DFT results

film of NbN(100) [Fm-3m] on MgSb2O6(001) [P4_2/mnm], fit 2 by r²SCAN+rVV10 (remark: this method failed a lab check: work of separation) => ideal work of separation (W_sep) 3.37 J/m²
Ag(001) on a PdSi(011) substrate by r²SCAN+rVV10 => separation work 2.19 J/m², metal–substrate work of adhesion Wa (not exceeding 2σ_metal) 2.19 J/m², wetting angle 47 deg, interfacial separation 1.72 angstrom